Task: estimate the r²SCAN result for YZrSbO₆ (space group P-31c).
Answer: effective mass of holes in the a–b plane 9.5 m_0 and hole effective mass along the c axis 2.7 m_0

Task: estimate the r²SCAN result for HfZrIr (space group Pnma).
Answer: real dielectric function ε1(633 nm) 5.6 and imaginary permittivity ε″ at 633 nm 20